Calculated properties

Crystal & Space group & Theory & Result & experimental value \\
\hline
CaZnSi & Pnma & LAK & density 3.69 g/cm³; energy above competing phases 35 meV/atom; states at Fermi level 0.11 per eV per atom & - \\
Ba5SrC12O12N12 & R32 & r²SCAN+rVV10 & energy of formation -1.4 eV per atom & - \\
RbCoO2 & C2 & r²SCAN+U & calculated least direct gap 1.57 eV & - \\
KCuF4 & Cmc21 & r2SCAN meta-GGA & energy of formation -2.2 eV per atom & - \\
Tl4Ni3Cl10 & I4/mmm & r²SCAN+U+rVV10 & largest atomic moment 1.64 μB; magnetisation 0.00 T; lead of parallel spins over the best other order -124 meV per magnetic atom & - \\
RbSnBr2Cl & Pnma & r²SCAN+rVV10 & volume 32 Å³ per atom & - \\
Na2MoO4 & Fd-3m & r²SCAN+U & density 3.67 g/cm³; energy above competing phases -100 meV/atom & density 3.6 g/cm³ (cubic, H1_1 type) \\
Cu3VSe4 & P-43m & HSE06 hybrid DFT & calculated least direct gap 2.03 eV & - \\
K3Fe2Cl9 & Cm & r²SCAN+U+rVV10 & density 2.64 g/cm³; energy above competing phases 1 meV/atom & - \\
Hg2As3I & C2/c & r²SCAN+rVV10 & density 7.80 g/cm³; energy above competing phases -20 meV/atom; cohesive energy 2.15 eV/atom & - \\
NaMn2AsTe & P4mm & r2SCAN meta-GGA & largest atomic moment 4.01 μB; magnetisation 0.00 T; lead of parallel spins over the best other order -420 meV per magnetic atom & - \\
AuInSe2 & I-42m & HSE06 hybrid DFT & calculated least direct gap 2.72 eV & - \\
alpha-Ta & - & LDA (VWN) & density of states within about 0.2 eV of the Fermi level 1.296 states/eV per atom; mean Fermi velocity 6.253 10⁵ m/s & - \\
CrB-type CaSi & Cmcm & r2SCAN meta-GGA & lowest optical phonon at the zone centre (negative if imaginary) 150.3 cm⁻¹; electron-phonon coupling constant λ 0.245; electrons' mean free path at 300 K 9.456 nm & - \\
Lu4O5I2 & R-3m & r2SCAN meta-GGA & density 8.69 g/cm³; cohesive energy 6.33 eV/atom & - \\
IrRh & P4/mmm & SCAN & volume 14 Å³ per atom & - \\